Crystal  Space group  Theory  Result
PbSnSSe  R-3m  HSE06 hybrid DFT  conventional cell volume (hexagonal axes) 645.6 Å³; number of atoms in the cell 24
HfVSnS6  R3  rVV10  cell volume (hexagonal axes) 587.6 Å³; number of formula units Z 3
C4H8N16O2  P-1  r2SCAN+rVV10  cell volume V 564.0 Å³; number of atoms in the cell 60; volume per atom 9.400 Å³
Cr2C  I4/mcm  r2SCAN meta-GGA  cell volume 106.5 Å³; number of formula units Z 4; volume per atom 8.875 Å³
ZnAl4Sb4S  R3m  HSE06 hybrid DFT  volume of the unit cell (hexagonal axes, Z = 3) 830.1 Å³
H8N2IBr  P4mm  SevenNet-l3i5+D3(BJ) (machine-learned potential)  cell volume V 146.0 Å³; number of formula units Z 1
orthorhombic MnCoSi  Pnma  GGA-PBE  unit cell volume (12 atoms) 143.0 Å³
Mg2PbAs2  P63/mmc  r2SCAN+rVV10  unit cell volume 244.8 Å³; number of formula units Z 2
Cs2HgSn3Br8  R3m  r2SCAN+rVV10  unit cell volume (hexagonal axes) 1755 Å³; number of atoms in the cell 42; volume per atom 41.79 Å³
RuCoAl2  I4/mmm  PET-OMat-S (machine-learned potential)  unit cell volume (Z = 4) 202.5 Å³
Pb4Sn3Te7  R3m  r2SCAN meta-GGA  unit cell volume (hexagonal axes) 1420 Å³; number of formula units Z 3
In6NP4As  R3  GFN1-xTB (tight binding)  unit-cell volume (hexagonal axes) 898.0 Å³; number of formula units Z 3; volume per atom 24.94 Å³
NiPtAg12  P-1  HSE06 hybrid DFT  unit cell volume (Z = 1) 237.1 Å³
Ti2TeO6  C2  r2SCAN+rVV10  unit cell volume (18 atoms) 221.6 Å³; volume per atom 12.31 Å³
YMn2Ga2C  P4/mmm  r2SCAN meta-GGA  cell volume 90.36 Å³; number of atoms in the cell 6; volume per atom 15.06 Å³
HfGeSe3  Pnma  r2SCAN+rVV10  cell volume 519.8 Å³; number of formula units Z 4